DFT results

| Formula | Space group | Method | Result |
|---|---|---|---|
| Y10ZnIn | No. 139 | HSE | cell volume V 745.7 Å³; number of atoms in the cell 24 |
| OsPb | No. 198 | PET-MAD-S 1.6 (machine-learned potential) | cell volume V 151.5 Å³; number of atoms in the cell 8; volume per atom 18.94 Å³ |
| HgCdTe2 | No. 8 | HSE | cell volume V 565.5 Å³; number of formula units Z 4 |
| Sc4SbS3 | No. 139 | GGA-PBEsol | cell volume V (Z = 2) 306.3 Å³ |
| Tb2BiO2 | I4/mmm | SevenNet-0 (machine-learned potential) | cell volume V 208.0 Å³; number of formula units Z 2 |
| Sr2AlVO6 | No. 225 | PET-MAD-S 1.6 (machine-learned potential) | cell volume V 437.2 Å³; number of atoms in the cell 40 |
| Ni9AlSn2 | No. 123 | r²SCAN | cell volume V 144.4 Å³; number of formula units Z 1 |
| NaNbO3 | R3c | PET-OMat-S (machine-learned potential) | cell volume V (hexagonal axes, 30 atoms) 377.6 Å³ |
| BaLaRh4Si4 | No. 65 | r²SCAN | cell volume V 378.0 Å³; number of atoms in the cell 20 |
| Na2FeO4 | No. 63 | PET-OMat-S (machine-learned potential) | cell volume V (Z = 4) 396.9 Å³ |
| SrAlF6 | No. 225 | TPSS | cell volume V 608.3 Å³; number of atoms in the cell 32 |
| KMoBr6 | No. 166 | r²SCAN | cell volume V (hexagonal axes) 782.4 Å³; number of atoms in the cell 24 |
| antiperovskite Mn3ZnN | Pm-3m | HSE | cell volume V 65.76 Å³; number of formula units Z 1 |
| Sb3AsS2Se4 | No. 8 | DFT-LDA | cell volume V 474.6 Å³; number of atoms in the cell 20; volume per atom 23.73 Å³ |
| Zn2FeSbO6 | No. 146 | r2SCAN+U | cell volume V (hexagonal axes) 319.5 Å³; number of atoms in the cell 30 |
| Cu2ZnIn2S5 | No. 8 | GGA-PBEsol | cell volume V 409.0 Å³; number of atoms in the cell 20 |